Computed values

Formula, Symmetry, Functional, Mean static relative permittivity εs, Mean polar phonon frequency [meV], Mean energy of the phonon modes ⟨Eph⟩ [meV], experiment
rhombohedral BaTiO3, R3m, r2SCAN meta-GGA, 42.3, 81, 40, "static permittivity 500 (trigonal, 173 to 203 K, approximate, below 1e8 Hz)"
YBi(PO4)2, I-4m2, r2SCAN meta-GGA, 13.9, 60, 57, -
AgCd2InS4, I-42m, r2SCAN meta-GGA, 9.2, 35, 22, -